r2SCAN meta-GGA predicts that Ca2Ag4ZnAl3 (P-4m2) has a bare conduction-electron plasma energy Ep of 6.12 eV, a lowest bare plasma energy over all polarisations of 5.68 eV, an energy of the lowest-lying plasmon of 9.64 eV, a plasmonic quality factor −ε1/ε2 at 633 nm of 1.6, a solar energy absorption of an opaque layer of 22 % and a luminous transmittance T_lum for a 10 nm thin film of 38 %.
r2SCAN meta-GGA gives As2PdZr2 (P6_3/mmc) a bare conduction-electron plasma energy Ep of 2.22 eV, an energy of the lowest-lying plasmon of 17.91 eV, a solar energy absorption of an opaque layer of 46 %, a luminous transmittance T_lum for a 10 nm thin film of 25 %, a width of the hyperbolic region of 0.00 eV and a mean imaginary dielectric constant ε₂ due to interband transitions at wavelengths of 800 to 2500 nm of 38.
r2SCAN meta-GGA gives In3Pd12W (P4/mmm) a bare conduction-electron plasma energy Ep of 2.97 eV, a lowest bare plasma energy over all polarisations of 1.69 eV, a plasmonic quality factor −ε1/ε2 at 633 nm of 0.36, a solar energy absorption of an opaque layer of 36 %, a luminous transmittance T_lum for a 10 nm thin film of 18 % and a width of the hyperbolic region of 0.00 eV.
r2SCAN meta-GGA predicts that MnSn2Ta6 (P-62m) has a bare conduction-electron plasma energy Ep of 3.09 eV, a lowest bare plasma energy over all polarisations of 2.45 eV, an energy of the lowest-lying plasmon of 19.90 eV, a solar energy absorption of an opaque layer of 44 %, a luminous transmittance T_lum for a 10 nm thin film of 20 % and a width of the hyperbolic region of 0.00 eV.